First-principles data

orthorhombic V3B4 (Immm) by DFT-HSE06 (remark: without LO-TO splitting) -> highest-frequency Γ mode without LO–TO splitting 938 cm^-1
herzenbergite (tin(II) sulfide), interstitial sulfur by r²SCAN+rVV10 with HSE06 band edges (remark: further charges may be stable) -> (2-/0) defect level above the top of the valence band 1.03 eV, (2-/0) defect level below the bottom of the conduction band 0.15 eV
cubic Ba3Ta4O12 (Im-3m), neutral oxygen-site vacancy, O-rich chemical potentials by DFT-r2SCAN -> unrelaxed E_form 7.19 eV, total magnetic moment change ΔM 0.0 Bohr magnetons
trigonal LaHBrI (P-3m1) by HSE06+D3(BJ) -> computed lowest direct band-gap energy E_dir 4.198 eV, hole effective mass m_h* harmonically averaged over directions 5.918 m0
orthorhombic Ca2AgGe3 (Fddd) by DFT-r2SCAN -> Ge–Ge nearest-neighbor distance 2.43 Å, shortest Ag–Ge bond length 2.51 Å, shortest Ca–Ge bond length 3.13 Å
orthorhombic Cr5Rh6As (Immm) by DFT-r2SCAN (remark: metallic, and in good metals electrons carry most of the heat) -> bulk-to-shear modulus ratio 1.93, longitudinal sound velocity v_L 5.84 km s⁻¹, transverse elastic wave velocity v_t 3.23 km s⁻¹, average sound velocity 3.60 km s⁻¹, Debye temperature T_D 448 K, minimum phonon thermal conductivity 1.2 W/m·K
NiBi2 (Pa-3), (001) surface, 9.7 Å film by DFT-HSE06 -> average DOS within approximately ±0.2 eV of the Fermi level 0.420 states/eV per atom
cubic BaYMg4 (F-43m) by DFT-r2SCAN -> modulus of rigidity (G) 20.6 GPa, elastic modulus (E) 50.9 GPa, Poisson's ratio 0.23, crystal density 3.04 g/cm³, bulk modulus (K) 31.9 GPa, universal anisotropic index 0.31